Crystal & Symmetry & Method & r2SCAN+rVV10 work of adhesion Wad with Cu(001) [J/m^2] \\
\hline
Lu2Ni5B4 & C2/m, No. 12 & r2SCAN+rVV10 & 3.20 \\